Simulation summary

Sr₂CaGa₄ in Immm | r2SCAN | rigidity modulus: 22.5 GPa | Young's modulus E: 56.1 GPa | Poisson ratio: 0.25 | calculated density: 4.24 g/cc | modulus of hydrostatic compression: 36.4 GPa | A^U: 0.48
Y₆Al₂N in Fm-3m | r2SCAN | rigidity modulus: 44.7 GPa | Young's modulus E: 109 GPa | Poisson ratio: 0.22 | calculated density: 4.50 g/cc | modulus of hydrostatic compression: 64.0 GPa | A^U: 0.14